First-principles data

compound  method  remark  result
BP(100) (F-43m) on GeS(100) (Pnma)  r2SCAN+rVV10  -  work per unit area to separate the interface into two free surfaces 2.11 J m⁻²; closest atomic contact across the interface 1.83 angstrom; interface dipole potential 0.32 eV
Al(111) (Fm-3m) on YPd3(111) (Pm-3m), fit 2  r2SCAN+rVV10  -  work per unit area to separate the interface into two free surfaces 3.56 J m⁻²; closest atomic contact across the interface 2.54 angstrom; ΔΦ (film relative to the substrate) 0.0129 eV
Cmcm CaAg(111) on Im-3m Fe(110)  r2SCAN+rVV10  -  work per unit area to separate the interface into two free surfaces 2.51 J m⁻²; closest atomic contact across the interface 2.62 angstrom; ΔΦ (film relative to the substrate) -1.81 eV
NaMgAs(101) (P4/nmm) on InPO4(112) (Cmcm)  r2SCAN+rVV10  -  work per unit area to separate the interface into two free surfaces 1.04 J m⁻²; closest atomic contact across the interface 1.95 angstrom; interface dipole potential -1.64 eV
film of Cd(0001) on HfO2(100) (polar orthorhombic hafnia structure)  r2SCAN+rVV10  this method failed a lab check: a work of adhesion's change between two substrates  reversible work per unit area to separate the interface into two free surfaces 0.50 J m⁻²; min(W_sep, 2γ_metal) 0.50 J m⁻²; contact angle 85 deg
R-3 Mo3Te4(01-12) on R-3m PtTe(0001)  r2SCAN+rVV10  -  work per unit area to separate the interface into two free surfaces 0.27 J m⁻²; closest atomic contact across the interface 3.28 angstrom; ΔΦ (film relative to the substrate) 0.48 eV
Ca2AsI(0001) (R-3m) on WS2(0001) (P63/mmc)  r2SCAN+rVV10  -  work per unit area to separate the interface into two free surfaces 0.165 J m⁻²; closest atomic contact across the interface 3.69 angstrom; interface dipole potential -0.130 eV
BaB2O4(11-20) (R3c) on Bi2Te2S(0001) (R-3m)  r2SCAN+rVV10  -  work per unit area to separate the interface into two free surfaces 0.33 J m⁻²; closest atomic contact across the interface 2.64 angstrom; interface dipole potential -0.56 eV
LaMg3(100) (Fm-3m) on HfO2(10-1) (P21/c)  r2SCAN+rVV10  this method failed a lab check: work of separation  work per unit area to separate the interface into two free surfaces 1.51 J m⁻²
Pd(001) on SrF2(110) (fluorite structure)  r2SCAN+rVV10  this method failed a lab check: a work of adhesion's change between two substrates  reversible work per unit area to separate the interface into two free surfaces 0.65 J m⁻²; min(W_sep, 2γ_metal) 0.65 J m⁻²; contact angle 134 deg
Mo5Si3(110) (I4/mcm) on CdSnAs2(110) (I-42d)  r2SCAN+rVV10  this method failed a lab check: work of separation  work per unit area to separate the interface into two free surfaces 2.50 J m⁻²
LuS(100) (Fm-3m) on Ti2AlN(0001) (P63/mmc)  r2SCAN+rVV10  -  work per unit area to separate the interface into two free surfaces 2.38 J m⁻²; closest atomic contact across the interface 2.51 angstrom; ΔΦ (film relative to the substrate) -2.43 eV
WSi2(101) (I4/mmm) on PtCoO2(01-12) (R-3m)  r2SCAN+rVV10  -  work per unit area to separate the interface into two free surfaces 2.39 J m⁻²; closest atomic contact across the interface 1.71 angstrom; ΔΦ (film relative to the substrate) 0.06 eV
PbCl2(100) (Pnma) on Ca3SiO(100) (Pnma)  r2SCAN+rVV10  -  work per unit area to separate the interface into two free surfaces 1.08 J m⁻²; closest atomic contact across the interface 2.68 angstrom
PbTe(110) (Fm-3m) on SnO2(100) (P42/mnm), fit 3  r2SCAN+rVV10  -  work per unit area to separate the interface into two free surfaces 0.966 J m⁻²; closest atomic contact across the interface 2.46 angstrom; interface dipole potential -1.43 eV
P-3m1 Ta2C(01-11) on P42/mnm MnO2(100)  r2SCAN+rVV10  this method failed a lab check: work of separation  work per unit area to separate the interface into two free surfaces 4.44 J m⁻²
TiAl(110) (P4/mmm) on SrBiO3(010) (P21/c)  r2SCAN+rVV10  this method failed a lab check: work of separation  work per unit area to separate the interface into two free surfaces 4.00 J m⁻²
ZrO2(001) (P42/nmc) on LaBO3(101) (Pnma)  r2SCAN+rVV10  -  work per unit area to separate the interface into two free surfaces 1.46 J m⁻²; closest atomic contact across the interface 1.55 angstrom; interface dipole potential 1.33 eV
Fm-3m LaBi(100) on Fd-3m LaNi2(100)  r2SCAN+rVV10  -  work per unit area to separate the interface into two free surfaces 1.48 J m⁻²; closest atomic contact across the interface 2.64 angstrom; ΔΦ (film relative to the substrate) 0.361 eV
R-3m PtCoO2(01-12) on F-43m ZnS(110), fit 3  r2SCAN+rVV10  this method failed a lab check: work of separation  work per unit area to separate the interface into two free surfaces 0.721 J m⁻²
LaOCl(001) (P4/nmm) on WSe2(0001) (P63/mmc)  r2SCAN+rVV10  -  work per unit area to separate the interface into two free surfaces 0.250 J m⁻²; closest atomic contact across the interface 3.48 angstrom; interface dipole potential -0.0208 eV
Bi2GeTe4(0001) (R-3m) on LaN(100) (Fm-3m)  r2SCAN+rVV10  -  work per unit area to separate the interface into two free surfaces 0.65 J m⁻²; closest atomic contact across the interface 2.12 angstrom; interface dipole potential 1.63 eV
Co2FeAl(110) (Fm-3m) on ZrGe2(010) (Cmcm)  r2SCAN+rVV10  -  work per unit area to separate the interface into two free surfaces 3.42 J m⁻²; closest atomic contact across the interface 2.27 angstrom; ΔΦ (film relative to the substrate) 0.569 eV
film of Ta(110) on Ta3N5(011) (pseudobrookite structure)  r2SCAN+rVV10  this method failed its lab check  reversible work per unit area to separate the interface into two free surfaces 3.04 J m⁻²; min(W_sep, 2γ_metal) 3.04 J m⁻²; contact angle 86 deg
GeSe(001) (Pnma) on La2Hf2O7(110) (Fd-3m)  r2SCAN+rVV10  -  work per unit area to separate the interface into two free surfaces 0.632 J m⁻²; closest atomic contact across the interface 1.88 angstrom; interface dipole potential 1.53 eV
bilayer CuBiP2Se6 (group 148)  r2SCAN+rVV10  this method failed a lab check: work of separation  energy per unit area required to separate the layers 0.265 J m⁻²
P4/mmm FePt(001) on F-43m BeS(110)  r2SCAN+rVV10  this method failed a lab check: work of separation  work per unit area to separate the interface into two free surfaces 1.48 J m⁻²
SrCl2(110) (Fm-3m) on HfO2(110) (Fm-3m)  r2SCAN+rVV10  -  work per unit area to separate the interface into two free surfaces 1.41 J m⁻²; closest atomic contact across the interface 2.48 angstrom; interface dipole potential -0.392 eV
CdS(110) (F-43m) on MgTe2O5(001) (Pbcn)  r2SCAN+rVV10  -  work per unit area to separate the interface into two free surfaces 0.33 J m⁻²; closest atomic contact across the interface 2.37 angstrom; interface dipole potential 0.94 eV
BaO(100) (Fm-3m) on Na3Sb(0001) (P63/mmc)  r2SCAN+rVV10  -  work per unit area to separate the interface into two free surfaces 0.52 J m⁻²; closest atomic contact across the interface 2.27 angstrom; interface dipole potential -0.83 eV
CuSe2(010) (Pnnm) on Cu(100) (Fm-3m), fit 4  r2SCAN+rVV10  -  work per unit area to separate the interface into two free surfaces 1.72 J m⁻²; closest atomic contact across the interface 2.29 angstrom; ΔΦ (film relative to the substrate) 0.573 eV
Pna21 BiInO3(100) on Cmce KO(110)  r2SCAN+rVV10  -  work per unit area to separate the interface into two free surfaces 0.77 J m⁻²; closest atomic contact across the interface 2.13 angstrom; interface dipole potential 2.38 eV